Calculated properties

compound, symmetry, functional, result
CaAuAs, "P6̄m2, No. 187", PET-OMAD-S (machine-learned potential), volume of the unit cell 66.43 Å³; number of atoms in the cell 3; volume per atom 22.14 Å³
Cu₂CdSnTe₃S, "Cm, No. 8", r2SCAN+rVV10, unit cell volume 437.4 Å³; number of formula units Z 2